Task: estimate the derived from r2SCAN and from the RPA on formation and cohesion (on r2SCAN's orbitals) result for brownmillerite In2O5Sr2 (space group Ima2, #46).
Answer: absolute difference between the RPA and DFT formation energies 0.031 eV per atom